Computed values

FeCoSi in #62
functional: N12
net magnetic moment: 0.66 μB/formula unit